DFT results

With r2SCAN with HSE06 band edges, we obtain for a nitrogen interstitial (N_i) in luzonite-type InGa3N4 (host decomposition products as atomic reservoirs) (remark: further charges may be stable) a formation energy (EF = Eg/2) of 3.77 eV.
With GGA-PBEsol, we obtain for CsRbSc2O4 in P-6m2 an atomic volume of 15.0 Å3/atom.